Computed values

| crystal | symmetry | system | method | remark | result |
|---|---|---|---|---|---|
| trigonal ZrTe₂ (0001) deposited on rhombohedral Al₂O₃ (01-12), fit 2 | - | - | r2SCAN+rVV10 with HSE06 band edges | this method failed a lab check: a barrier's change between two metals on one substrate | n-type Schottky barrier 5.17 eV; p-type Schottky barrier 3.03 eV |
| RbAu₃Te₂ | P-3m1 | - | optPBE-vdW | doubtful: it relaxed to a cell whose proportions differ from the given one's by over 8% | lowest zone-center optical phonon frequency (negative if imaginary) 15.23 cm⁻¹ |
| Ga₄P₂AsSb | Pmm2 | - | SCAN | - | electron effective mass m* 0.07 m_e |
| FeGe(OH)₆ | P1 | - | optB86b-vdW | - | spin magnetic moment of Fe 3.41 μB |
| InGe₂NbO₈ | I-4m2 | - | DFT (r2SCAN) | - | B0 215 GPa |
| Pb₃ZrTi₂O₉ | Cm | free carriers (electrons) | r2SCAN+SOC | - | thermoelectric power at 600 K and a carrier density of 1e+18 cm⁻³ -681 μV K⁻¹; thermoelectric power at 600 K and a carrier density of 1e+19 cm⁻³ -482 μV K⁻¹; thermoelectric power at 600 K and a carrier density of 1e+20 cm⁻³ -284 μV K⁻¹; thermoelectric power at 600 K and a carrier density of 1e+21 cm⁻³ -96 μV K⁻¹ |
| MgCu2-type EuAl₂ | - | (1 1 0) facet, terminated by half a plane of Al, with EuAl beneath | DFT (r2SCAN) | - | outward relaxation of surface Al atoms relative to the slab center -0.23 Å |
| Pd₇Pt₂ | P-31m | - | DFT (r2SCAN) | - | Curie temp. 357 K; T_MFA 445 K; Curie–Weiss θ 444 K; bandwidth of the spin-wave dispersion 802 meV |